Within r²SCAN, 2H-tantalum(IV) sulfide (space group P6₃/mmc, No. 194) is found to have an electronic DOS in a window of about ±0.4 eV centered on the Fermi energy of 0.612 states/eV per atom.

Cr3Rh13 (space group Amm2) (at 16 GPa) was studied in BLYP, where its electronic DOS in a window of about ±0.4 eV centered on the Fermi energy equals 1.127 states/eV per atom and its spin polarization ratio near the Fermi energy equals 5.51 %.